DFT results

MoTeS/PdS2 bilayer
functional: r²SCAN+rVV10
interlayer binding energy per unit area: 16.89 meV Å⁻²
interlayer distance: 3.199 Å
interface dipole barrier: 0.123 eV

MoTeSe/WSeTe bilayer
functional: r²SCAN+rVV10
interlayer binding energy per unit area: 17.84 meV Å⁻²
interlayer distance: 3.705 Å
interface dipole barrier: 0.145 eV

SnSe2/TeO2 bilayer
functional: r²SCAN+rVV10
interlayer binding energy per unit area: 13.55 meV Å⁻²
interlayer distance: 3.139 Å
interface dipole barrier: 0.052 eV

PbFI on TiNBr
functional: r²SCAN+rVV10
interlayer binding energy per unit area: 9.90 meV Å⁻²
interlayer distance: 3.642 Å
interface dipole barrier: -0.015 eV

InOBr/SbI3 bilayer
functional: r²SCAN+rVV10
interlayer binding energy per unit area: 8.88 meV Å⁻²
interlayer distance: 3.63 Å
interface dipole barrier: 0.00104 eV

HfNCl/In2Se3-tet bilayer
functional: r²SCAN+rVV10
interlayer binding energy per unit area: 11.87 meV Å⁻²
interlayer distance: 3.442 Å
interface dipole barrier: -0.071 eV

PbBi2Te4/Bi2Te3 bilayer
functional: r²SCAN+rVV10
interlayer binding energy per unit area: 13.97 meV Å⁻²
interlayer distance: 3.584 Å

PtSTe/MoSTe bilayer
functional: r²SCAN+rVV10
interlayer binding energy per unit area: 16.16 meV Å⁻²
interlayer distance: 3.899 Å
interface dipole barrier: 0.12 eV

ZrS3 on WSe2
functional: r²SCAN+rVV10
interlayer binding energy per unit area: 17.28 meV Å⁻²
interlayer distance: 3.479 Å
interface dipole barrier: 0.01 eV

PtSTe/Mo0.75W0.25S2 bilayer
functional: r²SCAN+rVV10
interlayer binding energy per unit area: 16.23 meV Å⁻²
interlayer distance: 3.643 Å
interface dipole barrier: -0.128 eV

YOI/TiNBr bilayer
functional: r²SCAN+rVV10
interlayer binding energy per unit area: 10.4 meV Å⁻²
interlayer distance: 3.67 Å
interface dipole barrier: 0.00213 eV

PtSe2 on ZrSe3
functional: r²SCAN+rVV10
interlayer binding energy per unit area: 16.14 meV Å⁻²
interlayer distance: 3.46 Å
interface dipole barrier: 0.085 eV

WSe2/ZrNI bilayer
functional: r²SCAN+rVV10
interlayer binding energy per unit area: 16.1 meV Å⁻²
interlayer distance: 3.70 Å
interface dipole barrier: 0.0546 eV

SnSe2/HfSSe bilayer
functional: r²SCAN+rVV10
interlayer binding energy per unit area: 13.29 meV Å⁻²
interlayer distance: 3.493 Å
interface dipole barrier: -0.041 eV

BiOCl/PtSTe bilayer
functional: r²SCAN+rVV10
interlayer binding energy per unit area: 12.4 meV Å⁻²
interlayer distance: 3.59 Å
interface dipole barrier: -0.0227 eV

WSeTe/WSe2 bilayer
functional: r²SCAN+rVV10
interlayer binding energy per unit area: 17.67 meV Å⁻²
interlayer distance: 3.754 Å
interface dipole barrier: -0.061 eV

YOI/CdPSe3 bilayer
functional: r²SCAN+rVV10
interlayer binding energy per unit area: 11.2 meV Å⁻²
interlayer distance: 3.70 Å
interface dipole barrier: -0.0388 eV

ZrS2/PtSeTe bilayer
functional: r²SCAN+rVV10
remark: unreliable, as it has next to no gap
interlayer binding energy per unit area: 14.81 meV Å⁻²
interlayer distance: 3.50 Å
interface dipole barrier: 0.347 eV

SbI3/Bi2Te3 bilayer
functional: r²SCAN+rVV10
interlayer binding energy per unit area: 10.9 meV Å⁻²
interlayer distance: 3.63 Å
interface dipole barrier: -0.0353 eV

MoS2/ZrSeS bilayer
functional: r²SCAN+rVV10
interlayer binding energy per unit area: 15.6 meV Å⁻²
interlayer distance: 3.34 Å
interface dipole barrier: 0.000191 eV

WSe2/ZrSe2 bilayer
functional: r²SCAN+rVV10
interlayer binding energy per unit area: 15.6 meV Å⁻²
interlayer distance: 3.51 Å
interface dipole barrier: -0.101 eV

MoS2/Mo0.5W0.5Se2 bilayer
functional: r²SCAN+rVV10
interlayer binding energy per unit area: 17.6 meV Å⁻²
interlayer distance: 3.47 Å
interface dipole barrier: 0.0432 eV

Mo0.5W0.5Te2/MoTeSe bilayer
functional: r²SCAN+rVV10
interlayer binding energy per unit area: 17.5 meV Å⁻²
interlayer distance: 3.68 Å
interface dipole barrier: -0.116 eV

WTeS/Cu2WS4 bilayer
functional: r²SCAN+rVV10
interlayer binding energy per unit area: 14.5 meV Å⁻²
interlayer distance: 3.23 Å
interface dipole barrier: -0.00126 eV

In2Se3-oct/InSe bilayer
functional: r²SCAN+rVV10
interlayer binding energy per unit area: 12.0 meV Å⁻²
interlayer distance: 3.52 Å
interface dipole barrier: 0.123 eV

HfNBr/Mo0.5W0.5Se2 bilayer
functional: r²SCAN+rVV10
interlayer binding energy per unit area: 15.5 meV Å⁻²
interlayer distance: 3.55 Å
interface dipole barrier: -0.0784 eV

MoSeS/PtSeTe bilayer
functional: r²SCAN+rVV10
interlayer binding energy per unit area: 16.3 meV Å⁻²
interlayer distance: 3.54 Å
interface dipole barrier: 0.196 eV

MoSTe on WTeSe
functional: r²SCAN+rVV10
interlayer binding energy per unit area: 17.9 meV Å⁻²
interlayer distance: 3.73 Å
interface dipole barrier: -0.0908 eV

InOCl/WSe2 bilayer
functional: r²SCAN+rVV10
interlayer binding energy per unit area: 11.8 meV Å⁻²
interlayer distance: 3.40 Å
interface dipole barrier: 0.00963 eV

WSeTe/PtS2 bilayer
functional: r²SCAN+rVV10
interlayer binding energy per unit area: 16.2 meV Å⁻²
interlayer distance: 3.64 Å
interface dipole barrier: -0.182 eV

TiNBr/SiH bilayer
functional: r²SCAN+rVV10
remark: unreliable, as it has next to no gap
interlayer binding energy per unit area: 7.68 meV Å⁻²
interlayer distance: 2.75 Å
interface dipole barrier: 0.323 eV

YOBr on HfS2
functional: r²SCAN+rVV10
interlayer binding energy per unit area: 11.8 meV Å⁻²
interlayer distance: 3.42 Å
interface dipole barrier: -0.0758 eV